Computed values

DFT-r2SCAN predicts that the (10-11) surface of Ba3Rh2RuO9 (space group R3m) (ending in Ba over O, 2 O and Rh) has an E_vac − E_F of 3.89 eV.
GAM gives the (110) surface of Nb8W (space group I4/mmm) (6.9 Å film) an E_vac − E_F of 4.44 eV.